Computed values

- KZn2(HPO4)(PO4) (No. 2): HSE06 high-frequency dielectric constant ε$_{∞}$ 2.30, index of refraction 1.52, birefringence magnitude 0.026, electronic zero-frequency reflectivity R(0) 0.042, electronic polarisability 14.4 Å³ per formula unit
- IrLaSiN (P4/nmm, #129): r²SCAN electron occupation of the 3p subshell per silicon atom 2.3, occupied Si 3p band center relative to the Fermi level -4.76 eV, electron occupation of the 2p subshell per nitrogen atom 4.1, occupied N 2p band center relative to the Fermi level -3.71 eV
- FeNiRhIr (Pmm2): r²SCAN shortest Ni–Ir distance 2.58 Å, shortest Ni–Rh distance 2.58 Å, shortest Fe–Ir distance 2.59 Å
- NaCl$_{3}$ (Pnma, #62), holes: r2SCAN + spin-orbit coupling (remark: The holes are so heavy that they may hop rather than move in bands, which the calculation assumes) max. power factor/τ (T = 300 K) 9.0 ×10¹⁰ W/(m K² s), max. power factor/τ (T = 600 K) 12 ×10¹⁰ W/(m K² s), max. power factor/τ (T = 900 K) 12 ×10¹⁰ W/(m K² s)